First-principles data

[r²SCAN+rVV10] a-As32Se39Te29 (remark: a learned potential made the glass): electronic dielectric constant εel = 11.4, ε_static = 18.6
[r²SCAN+rVV10] a-Si0.85Sr0.15O0.705N0.763 (remark: a learned potential made the glass): electronic dielectric constant εel = 3.18, ε_static = 8.17